Calculated properties

With hybrid DFT (HSE06), we obtain for TiSi₂O₆ [Pbcn] a calculated band gap of 5.11 eV.
Calculations on F-43m CdS(110) on P21/c As2Se3(010) with r2SCAN+rVV10 yield a work of separation of 0.370 J m⁻², a minimum interfacial distance of 3.26 angstrom and an interface dipole potential step ΔV of 0.455 eV.
Calculations on LaCu3Ru4O12 [Im-3] with DFT (r2SCAN) yield an interband part of Im ε(ω) at a photon energy of 0.5 eV of 31, an interband part of Im ε(ω) at a photon energy of 0.75 eV of 12, an interband part of Im ε(ω) at a photon energy of 1.25 eV of 3.6 and an interband part of Im ε(ω) at a photon energy of 2 eV of 7.3.
With r2SCAN+rVV10, we obtain for Cr2CuAs2 [P3m1] a mass density of 6.75 g/cc, an energy above the lowest-energy combination of other phases of 43 meV per atom, a cohesive energy per atom of 3.84 eV atom⁻¹ and a DOS(EF) of 0.25 per eV per atom.
Calculations on C₁₀H₈Br₄N₂Pt [Pc] with r2SCAN+rVV10 yield a volume per atom of 13.7 Å^3/atom.
With r2SCAN shifted to the HSE06 gap, we obtain for Na₅SrNbP₄ [Cc] a calculated energy difference ΔE (absorption onset minus band gap) of 0.21 eV, an E_onset (direct absorption, α = 10/μm) of 2.31 eV, a direct absorption coefficient at 589 nm of 0.60 per μm and an ideal solar conversion efficiency of a 0.5 micron thick PV cell without phonon-assisted absorption of 17.8 %.
Calculations on ScAg₂Zn [F-43m] with DFT (r2SCAN) yield a wavelength of the reflectance dip of 420 nm and a R at the reflectance dip of 33 %.
With DFT (r2SCAN), we obtain for CaFeTeO₆ [P312] a volume per atom of 12.3 Å^3/atom.
With DFT (r2SCAN), we obtain for Ca2AuIn [P4/mmm] a volume per atom of 25.9 Å^3/atom.
Calculations on Rb₃BP₂ [C2/c] with DFT (r2SCAN) yield a shear modulus μ of 8 GPa and a Young's modulus E of 22 GPa.
With DFT (r2SCAN), we obtain for MnFe4SiB2 [I4/mcm] an rms displacement of Mn along c at 298 K of 0.058 angstrom, an rms thermal displacement of Mn atoms normal to the c axis at 298 K of 0.053 angstrom, an rms displacement of Fe along c at 298 K of 0.062 angstrom, an rms thermal displacement of Fe atoms normal to the c axis at 298 K of 0.062 angstrom, an rms displacement of Si along c at 298 K of 0.058 angstrom and an rms thermal displacement of Si atoms normal to the c axis at 298 K of 0.061 angstrom.
Calculations on Ca₃SnS₄ [P4/mmm] with DFT (r2SCAN) yield a band-gap shift per unit pressure of -58.2 meV/GPa, a calculated bandgap volume deformation potential αV of 3.52 eV, a calculated hydrostatic deformation potential of the lowest direct gap (dE/d ln V) of 3.49 eV and a hydrostatic bulk modulus of 60.6 GPa.
With PBE0, we obtain for HgMg₅S₃Se₃ [P3m1] a calculated direct band gap of 2.976 eV.
Calculations on AgMg(SO₄)₂ [C2/m] with DFT (r2SCAN) yield an average net Bader charge per Ag atom of 1.17 e, an average net Bader charge per Mg atom of 1.80 e, an average net Bader charge per S atom of 4.11 e and an average net Bader charge per O atom of -1.40 e.
With DFT (r2SCAN), we obtain for MgIrCuGa [F-43m] a reflectance (λ = 450 nm) of 41 %, a reflectance (λ = 550 nm) of 50 %, a reflectance (λ = 633 nm) of 66 % and a reflectance (λ = 650 nm) of 67 %.
With DFT (r2SCAN), we obtain for SrCaNBr [R3m] an effective mass of conduction electrons within the a–b plane of 0.56 m_e and an electron m* (∥ c) of 0.62 m_e.
Calculations on a Na₂Se(111)/Si₂CN₄(100) heterostructure with r2SCAN+rVV10 with HSE06 band edges yield a VBM of Na₂Se relative to Si₂CN₄ of 0.64 eV and a CBM of Na₂Se relative to Si₂CN₄ of -2.18 eV.
Calculations on Na2PdTeO6 [P-31c] with DFT (r2SCAN) yield a formation enthalpy of -1.29 eV atom⁻¹.
With r2SCAN+rVV10 with HSE06 band edges, we obtain for the MoSi₂(001)/KLaTe₂(10-14) interface (remark: this method failed a lab check: a barrier's change between two metals on one substrate) an n-type barrier height of 1.06 eV and a p-type barrier height of 0.901 eV.
Calculations on Zn on Cu's site in Cu2ZnSnS4 [I-42m] with hybrid DFT (HSE06) yield an ε(+/0) − Ev of 1.14 eV and an Ec − ε(+/0) of 0.02 eV.
With DFT (r2SCAN), we obtain for Sc2Pd3Cu2 [C2/m] a real part ε1 of the complex permittivity for 633 nm light of 1.8 and an imaginary part of the dielectric function at 633 nm of 16.
Calculations on Be_{Al} in MgAl₂Se₄ [R-3m] with r2SCAN+rVV10 with HSE06 band edges (remark: further charges may be stable) yield a no. of unpaired electrons for defect charge 0 of 1 and a no. of unpaired electrons for defect charge -1 of 0.00.
Calculations on a neutral O vacancy in Ba10Cu5O17 [P-1] (site 2i at 0.41 0.3 0.7, O-rich) with DFT (r2SCAN) yield a formation energy of 0.29 eV.
With DFT (r2SCAN), we obtain for MnFeB₂ [Pmn2₁] an interband part of Im ε(ω) at a photon energy of 0.5 eV of 52, an interband part of Im ε(ω) at a photon energy of 0.75 eV of 44, an interband part of Im ε(ω) at a photon energy of 1 eV of 31, an interband part of Im ε(ω) at a photon energy of 1.25 eV of 29, an interband part of Im ε(ω) at a photon energy of 1.5 eV of 30 and an interband part of Im ε(ω) at a photon energy of 2 eV of 22.
With DFT (r2SCAN), we obtain for CoCrO3 [R-3] (remark: doubtful) a formation enthalpy of -1.81 eV atom⁻¹.
With r2SCAN+rVV10, we obtain for hexagonal Si₃N₄(0001) with a fcc Co(111) overlayer a minimum interfacial distance of 1.93 angstrom and an interface dipole potential step ΔV of -0.22 eV.
Calculations on BaCu3NbO5 [P-1] with DFT (r2SCAN) yield a formation enthalpy of -1.95 eV atom⁻¹.
With DFT (r2SCAN), we obtain for TbAsSe [Pnma] (at T = 300 K) a median group speed of heat-carrying modes in the direction of best heat conduction of 1.6 km/s and a median heat-carrier lifetime in the most thermally conductive direction of 9.9 ps.
With DFT (r2SCAN), we obtain for LiAgTe [F-43m] an average net Bader charge per Li atom of 0.90 e, an average net Bader charge per Ag atom of -0.18 e and an average net Bader charge per Te atom of -0.72 e.
Calculations on zinc indium telluride [I-42m] with r2SCAN+rVV10 and r2SCAN (remark: signs depend on the cell's orientation) yield a piezoelectric constant d14 of -5.8 pC/N and a piezoelectric constant d36 of -7.2 pC/N.
Calculations on Rh2Pt3Sn [Fddd] with DFT (r2SCAN) yield an average net Bader charge per Rh atom of -0.05 e, an average net Bader charge per Pt atom of -0.32 e and an average net Bader charge per Sn atom of 1.05 e.
Calculations on the (1 0 1) surface plane of ScRh₂Ge [I4/mmm] (top layer a half layer of Sc, then Rh) with DFT (r2SCAN) yield an outward relaxation of surface Sc atoms relative to the slab center of -0.15 angstrom.